Computed values

Task: estimate the r2SCAN+rVV10 result for KCl (potassium chloride).
Answer: volume of the conventional unit cell 242.0 Å³ and number of formula units Z 4

Q: What does r²SCAN give for Ac1 Cr1 O4 Sr1 (space group I4mm, no. 107)?
A: The volume of the conventional unit cell is 193.5 Å³ and the number of formula units Z is 2.

Task: estimate the r²SCAN result for N1 Pd2 Zr4 (space group Fd-3m, no. 227).
Answer: unit cell volume 1947 Å³ and number of atoms in the cell 112

Q: What does GGA-PBEsol give for akimotoite (MgSiO3) (space group R-3)?
A: The unit cell volume (hexagonal axes, Z = 6) is 265.1 Å³.

Q: What does GGA-PBE give for Mn5 Rh7 Te2 (space group R-3m, no. 166)?
A: The unit cell volume (hexagonal axes) is 635.5 Å³ and the number of atoms in the cell is 42.

Q: What does GGA-PBE give for Er1 Fe1 Sn4 (space group Pmma, no. 51)?
A: The unit cell volume (Z = 2) is 287.9 Å³.

Task: estimate the HSE result for F6 Rb3 Zn1 (space group P-1, no. 2).
Answer: unit cell volume (10 atoms) 187.7 Å³

Task: estimate the r²SCAN result for BaSc2TiRu2Ge (space group P4/nmm).
Answer: volume of the conventional unit cell (Z = 2) 294.1 Å³ and volume per atom 21.01 Å³

Task: estimate the LAK result for Ga1 In3 Se2 Te2 (space group C2, no. 5).
Answer: unit cell volume (16 atoms) 551.7 Å³

Q: What does optB88-vdW give for Hf3 Re1 S8 (space group P-6m2, no. 187)?
A: The cell volume is 253.3 Å³ and the number of formula units Z is 1.

Task: estimate the BLYP result for rock-salt cadmium oxide.
Answer: cell volume V (8 atoms) 114.0 Å³

Task: estimate the r²SCAN result for Zr5Fe2Bi (space group I4/mcm).
Answer: unit cell volume 666.9 Å³ and number of formula units Z 4

Task: estimate the PET-OMat-S (machine-learned potential) result for InBAsSb (space group Pmm2) (remark: doubtful: it relaxed to a cell whose proportions differ from the given one's by over 8%).
Answer: unit-cell volume 93.40 Å³ and number of atoms in the cell 4

Task: estimate the PET-OMAD-S (machine-learned potential) result for Ba2 Ca1 Mo1 O6 (space group Fm-3m, no. 225).
Answer: unit cell volume (40 atoms) 581.9 Å³

Q: What does SCAN give for Ge2 Pd6 Si1 (space group P-6, no. 174)?
A: The unit cell volume is 131.7 Å³, the number of formula units Z is 1 and the volume per atom is 14.63 Å³.

Q: What does PET-MAD-S 1.6 (machine-learned potential) give for Ag1 Te2 Y1 (space group P-3m1, no. 164)?
A: The unit cell volume is 114.7 Å³ and the number of atoms in the cell is 4.

Q: What does LDA give for Al1 Cu1 Ga1 Ru1 (space group F-43m, no. 216)?
A: The volume of the conventional unit cell (Z = 4) is 205.4 Å³.

Task: estimate the r²SCAN result for B4 N13 W6 (space group P-6, no. 174).
Answer: cell volume V 247.0 Å³, number of formula units Z 1 and volume per atom 10.74 Å³

Task: estimate the r²SCAN result for Bi2 Sc3 Te1 (space group C2/c, no. 15).
Answer: unit cell volume (Z = 4) 640.3 Å³ and volume per atom 26.68 Å³

Task: estimate the r²SCAN result for Co1 Ir1 S4 (space group P21/c, no. 14).
Answer: volume of the conventional unit cell 179.5 Å³ and number of formula units Z 2

Task: estimate the optB86b-vdW result for Ge1 La1 Pt1 Y1 (space group Amm2, no. 38).
Answer: volume of the conventional unit cell (8 atoms) 193.8 Å³ and volume per atom 24.23 Å³

Q: What does HSE give for Sc4P3Se (space group Pm-3m)?
A: The unit-cell volume is 151.4 Å³, the number of formula units Z is 1 and the volume per atom is 18.93 Å³.

Task: estimate the GGA-PBE result for Ba (barium) (space group Fm-3m, no. 225).
Answer: volume of the conventional unit cell 257.3 Å³, number of atoms in the cell 4 and volume per atom 64.31 Å³

Q: What does HSE give for F1 I1 Na1 (space group I4/mmm, no. 139)?
A: The cell volume is 294.3 Å³, the number of atoms in the cell is 12 and the volume per atom is 24.52 Å³.